Computed values

EuRu$_{8}$Zn$_{3}$ (space group I4$_{1}$/amd) by PBE+U (remark: another spin order may be lower) → total spin moment 6.65 μB per formula unit
KNiO$_{2}$ (space group C2/m) by r2SCAN+U → total spin moment 0.00 μB per formula unit
NaTlSn2 (space group P4/mmm) by r2SCAN meta-GGA → total spin moment 0.00 μB per formula unit
LiCo$_{6}$Ge$_{4}$P$_{2}$ (space group P6/mmm) by DFT (PBE) → total spin moment 0.00 μB per formula unit
MnFe$_{5}$B$_{3}$ (space group Amm2) by r2SCAN meta-GGA → total spin moment 14.12 μB per formula unit
PdPtF$_{6}$ (space group R-3) by r2SCAN0 → total spin moment 2.0 μB per formula unit
BaLaIr$_{4}$Ge$_{4}$ (space group P4/mmm) by r2SCAN meta-GGA → total spin moment 0.00 μB per formula unit
Fe$_{3}$Pt$_{8}$ (space group C2/m) by HSE06 hybrid DFT (remark: another spin order may be lower) → total spin moment 13.54 μB per formula unit